Computed values

The (100) surface of ZnSn2O5 (Cmcm) (ending in ZnSn2O5 over ZnSn2O5) was studied in r²SCAN, where its E_surf equals 0.96 J/m².
The (11-22) surface of DyFe4Be (P6/mmm) was studied in r²SCAN, where its E_surf equals 2.00 J/m².
Within r²SCAN, a (100)-oriented surface of RbKBi2O4 (C2) (9.8 Å thick film) is found to have an E_surf of 0.47 J/m².
Within r²SCAN, a (02-21)-oriented surface of Hf6C3N4 (R3) is found to have an E_surf of 1.77 J/m².